Calculated properties

Cs$_4$Cd$_2$GeSiTe$_8$ (#29) by r2SCAN+rVV10 → formation enthalpy -0.74 eV atom⁻¹
CsGdP$_4$O$_{12}$ (#14) by r2SCAN meta-GGA → vibrational free energy F$_{vib}$ at T = 50 K 93 meV/atom, vibrational free energy F$_{vib}$ at T = 100 K 92 meV/atom, vibrational free energy F$_{vib}$ at T = 200 K 83 meV/atom, vibrational free energy F$_{vib}$ at T = 298 K 67 meV/atom, vibrational free energy F$_{vib}$ at T = 600 K -10 meV/atom, vibrational free energy F$_{vib}$ at T = 1000 K -164 meV/atom
H-type La$_2$Si$_2$O$_7$, -0.8% [010] uniaxial strain by DFT (PBEsol) (remark: without LO-TO splitting) → ω$_{max}$(Γ) 1008 cm⁻¹
SrAg$_2$SiSe$_4$ (#23) by r2SCAN+rVV10 → elastic tensor component C$_{44}$ 18.4 GPa, elastic tensor component C$_{55}$ 18.5 GPa, elastic tensor component C$_{66}$ 20.1 GPa